DFT-PBEsol gives Ba1 Ge1 Na2 S1 Se3 in P1 a cell volume (16 atoms) of 404.0 Å³.
DFT-r2SCAN predicts that tilasite (CaMgAsO4F) has a volume of the conventional unit cell (32 atoms) of 389.2 Å³ and a volume per atom of 12.16 Å³.
DFT-HSE06 gives Au1 O6 Sc3 in P-1 a unit cell volume of 114.1 Å³ and a number of atoms in the cell of 10.
DFT-r2SCAN gives alpha-YSF a unit cell volume of 97.30 Å³ and a number of formula units Z of 2.
DFT-r2SCAN gives P2 Ru2 Sc1 in I4/mmm a unit-cell volume of 146.7 Å³ and a number of atoms in the cell of 10.
DFT-r2SCAN gives LiNi2Ge in Immm a conventional cell volume (Z = 2) of 88.60 Å³.
DFT-HSE06 gives AgHg2GaS4 in I-42m a conventional cell volume of 381.7 Å³, a number of formula units Z of 2 and a volume per atom of 23.86 Å³.
PET-MAD-S 1.6 (machine-learned potential) predicts that Sn5GeSi3C in Cm has a volume of the unit cell of 497.3 Å³, a number of formula units Z of 2 and a volume per atom of 24.87 Å³.
GAM predicts that V3PdN in Pm-3m has a unit-cell volume (Z = 1) of 61.59 Å³.
r2SCAN+rVV10 gives Cd3(TeO3)2Br2 in C2/m a volume of the conventional unit cell (26 atoms) of 498.2 Å³.
DFT-HSE06 gives Cd2 S1 Se1 in I4_1/amd a cell volume V of 346.1 Å³ and a number of formula units Z of 4.
r2SCAN+U predicts that Nb1 Np1 O4 in C2/c has a unit cell volume of 323.3 Å³ and a number of atoms in the cell of 24.
r2SCAN+rVV10 predicts that Ag1 Ir3 Rh2 Sb4 Se6 Te2 in P-3 has a volume of the unit cell (Z = 2) of 749.2 Å³.
r2SCAN+rVV10 predicts that S1 Sb4 Sc5 in I4/m has a unit cell volume (20 atoms) of 472.4 Å³.
DFT-r2SCAN predicts that mohite (Cu2SnS3) has a unit cell volume of 479.7 Å³, a number of formula units Z of 4 and a volume per atom of 19.99 Å³.
DFT-r2SCAN gives Hf1 O6 Sr2 Ti1 in Pmm2 a unit cell volume of 130.9 Å³ and a number of atoms in the cell of 10.
mBEEF gives Al1 Nb1 O4 in Cmmm a cell volume of 123.4 Å³ and a number of formula units Z of 2.
MACE-MPA-0 (machine-learned potential) predicts that Au2 Ge1 Hg1 S2 Te2 in C2 (remark: doubtful: it relaxed to a cell whose proportions differ from the given one's by over 8%) has a unit cell volume (Z = 2) of 475.6 Å³ and a volume per atom of 29.73 Å³.
DFT-r2SCAN gives Al1 Co1 Ir1 Sc1 in F-43m a unit cell volume (16 atoms) of 225.4 Å³.
MACE-MPA-0 (machine-learned potential) predicts that CuNiSn in P4/nmm has a cell volume V (6 atoms) of 93.63 Å³ and a volume per atom of 15.60 Å³.
rVV10 gives Cl1 Hg1 I2 in P1 a unit cell volume (8 atoms) of 289.5 Å³ and a volume per atom of 36.19 Å³.
PET-OMat-S+D3(BJ) (machine-learned potential) gives I4 Mg1 V1 in P2/m a unit-cell volume of 190.7 Å³, a number of atoms in the cell of 6 and a volume per atom of 31.78 Å³.
PET-OMat-S (machine-learned potential) gives Th2Cu in I4/mcm a unit cell volume (12 atoms) of 308.4 Å³ and a volume per atom of 25.70 Å³.
vdW-DF2 gives As1 Li1 Zn1 in Cmc2_1 a cell volume V of 230.4 Å³ and a number of formula units Z of 4.